Calculated properties

Cu<sub>3</sub>K<sub>2</sub>RbP<sub>2</sub> (R-3m, rhombohedral), uniaxial strain ε = +0.75% along [11-20]; r²SCAN; hole mass (harmonic mean over directions): 0.838 m_e; energy relative to the unstrained cell: 0.125 meV/atom; uniaxial stress, positive in tension: 0.224 GPa
Zn<sub>2</sub>CdBe<sub>3</sub>Te<sub>6</sub> (P3m1, trigonal); OFR2; hole mass (harmonic mean over directions): 0.402 m_e
AlCsAsH (P3m1, trigonal), biaxial ε<sub>∥</sub> = +1.6%, (0001) plane; r²SCAN; hole mass (harmonic mean over directions): 1.245 m_e; energy relative to the unstrained cell: 3.481 meV/atom; mean in-plane stress, positive in tension: 1.381 GPa
FeLiBr<sub>2</sub>I<sub>2</sub> (C2, monoclinic), biaxial ε<sub>∥</sub> = +0.75%, (001) plane; vdW-DF2; hole mass (harmonic mean over directions): 2.538 m_e; largest spin moment on one atom: 3.535 μB
WS<sub>3</sub> (Pbcn, orthorhombic), pressure: 1.5 GPa; rev-vdW-DF2; hole mass (harmonic mean over directions): 0.797 m_e
Ga<sub>2</sub>BaB<sub>2</sub>Se<sub>7</sub> (R32, rhombohedral); GGA-PBEsol (remark: doubtful); hole mass (harmonic mean over directions): 2.579 m_e
Ga<sub>2</sub>O<sub>3</sub> (Pnma, orthorhombic), uniaxial strain ε = +2.25% along [100]; rev-vdW-DF2; hole mass (harmonic mean over directions): 3.514 m_e; energy relative to the unstrained cell: 4.276 meV/atom; uniaxial stress, positive in tension: 5.402 GPa
Cs2AgBiBr6 (Fm-3m), at 4 GPa; DFT-LDA; hole mass (harmonic mean over directions): 0.292 m_e
Lu<sub>4</sub>Sr<sub>3</sub>O<sub>9</sub> (R3, rhombohedral); GGA-PBEsol; hole mass (harmonic mean over directions): 1.205 m_e
Lu<sub>2</sub>Ge<sub>2</sub>O<sub>5</sub> (P-3m1, trigonal), at the lattice parameters of Sc<sub>2</sub>Ge<sub>2</sub>O<sub>5</sub>; r²SCAN; hole mass (harmonic mean over directions): 1.159 m_e; median energy of the optical transitions: 5.340 eV
InPO (C2/m, monoclinic); r²SCAN (remark: doubtful); hole mass (harmonic mean over directions): 0.595 m_e
SnCu<sub>4</sub>Be<sub>2</sub>GeS<sub>8</sub> (C2, monoclinic); r²SCAN; hole mass (harmonic mean over directions): 0.572 m_e; median energy of the optical transitions: 5.219 eV; energy of mixing from BeCu2GeS4 and BeCu2SnS4 in the I-4 structure: 4.799 meV/atom
SnGeSe2 (Pmn21), +1% uniaxial strain along [100]; r²SCAN; hole mass (harmonic mean over directions): 0.275 m_e
FeAlNa<sub>2</sub>O<sub>4</sub> (P2/m, monoclinic); r²SCAN (remark: doubtful); hole mass (harmonic mean over directions): 1.885 m_e
PdSe<sub>2</sub>Br<sub>6</sub> (P-1, triclinic); DFT-LDA (remark: doubtful); hole mass (harmonic mean over directions): 1.172 m_e
MgSiN<sub>2</sub> (Cm, monoclinic); r²SCAN (remark: doubtful); hole mass (harmonic mean over directions): 1.311 m_e
In<sub>2</sub>TlCsICl<sub>3</sub> (Cm, monoclinic); HISS (remark: doubtful); hole mass (harmonic mean over directions): 1.129 m_e
Ag<sub>2</sub>PbGeO<sub>4</sub> (I222, orthorhombic); GGA-PBEsol; hole mass (harmonic mean over directions): 0.853 m_e; median energy of the optical transitions: 4.587 eV
InSnO3 (P-31m); r²SCAN; hole mass (harmonic mean over directions): 0.833 m_e; shear modulus (Hill average): 31.21 GPa; Young's modulus (Hill average): 84.04 GPa; elastic constant C11: 172.7 GPa; elastic constant C12: 71.43 GPa
Sr2Ca2Cd2As2SbP (Cm); GGA-PBEsol; hole mass (harmonic mean over directions): 0.223 m_e; shear modulus (Hill average): 26.61 GPa; Young's modulus (Hill average): 66.29 GPa; highest zone-centre vibration of the computed cell: 243.6 cm⁻¹; energy of mixing from SrCaCdAsSb and SrCaCdAsP in the Cmc21 structure: 13.35 meV/atom; Poisson's ratio (Hill average): 0.246
Y3Sc2AlN6 (P4/mmm); r²SCAN; hole mass (harmonic mean over directions): 0.389 m_e
monoclinic BaSrCa4P4 (C2/m, monoclinic); GGA-PBEsol (remark: doubtful); hole mass (harmonic mean over directions): 0.768 m_e
Al<sub>2</sub>RbCsS<sub>4</sub> (C2, monoclinic); PBEsol+D3(BJ)+SOC; hole mass (harmonic mean over directions): 1.811 m_e
C<sub>12</sub>H<sub>36</sub>Cl<sub>12</sub>O<sub>6</sub>S<sub>6</sub>Tc<sub>3</sub> (P-1, triclinic); r²SCAN (remark: doubtful); hole mass (harmonic mean over directions): 5.354 m_e
Sc<sub>4</sub>Pb<sub>3</sub>O<sub>9</sub> (R-3, rhombohedral); EV93; hole mass (harmonic mean over directions): 1.501 m_e
Mg6PbO8 (Fm-3m); TASK (remark: doubtful); hole mass (harmonic mean over directions): 1.598 m_e
SnZnMgO<sub>4</sub> (Cm, monoclinic); GGA-PBEsol (remark: doubtful); hole mass (harmonic mean over directions): 1.865 m_e
BiZnBaH (P3m1, trigonal); GGA-PBEsol; hole mass (harmonic mean over directions): 0.074 m_e; shear modulus (Hill average): 29.44 GPa; Young's modulus (Hill average): 71.50 GPa; elastic constant C11: 99.82 GPa; elastic constant C12: 25.59 GPa
C<sub>5</sub>H<sub>10</sub>CdN<sub>4</sub>O<sub>4</sub>S<sub>2</sub> (P2<sub>1</sub>2<sub>1</sub>2<sub>1</sub>, orthorhombic), pressure: 2 GPa; PBEsol+D3(BJ) (remark: doubtful); hole mass (harmonic mean over directions): 3.550 m_e
Rb2Co2NiS4 (Fmmm); HSE12s (remark: doubtful); hole mass (harmonic mean over directions): 0.943 m_e
AlAuAgAsS<sub>4</sub> (P1, triclinic); GGA-PBEsol; hole mass (harmonic mean over directions): 1.373 m_e; shear modulus (Hill average): 16.79 GPa; Young's modulus (Hill average): 44.29 GPa; highest zone-centre vibration of the computed cell: 480.1 cm⁻¹; Poisson's ratio (Hill average): 0.319; longitudinal speed of sound in a polycrystal: 3.452 km/s
ScSeCl (Pmmn, orthorhombic); r2SCAN+D3(BJ) (remark: doubtful); hole mass (harmonic mean over directions): 0.568 m_e